DFT results

formula, symmetry, system, method, thermoelectric power for 10¹⁹ electrons/cm³ at 900 K in the DOS scattering model [μV/K], thermoelectric power for 10¹⁹ holes/cm³ at 900 K in the DOS scattering model [μV/K]
Cu2MoO4, P2/c, "temperature: 900, bands: hse06, doping: 19", "Boltzmann transport with scattering in proportion to the density of states (r²SCAN's bands fitted to HSE06's, with spin-orbit coupling)", -592, 618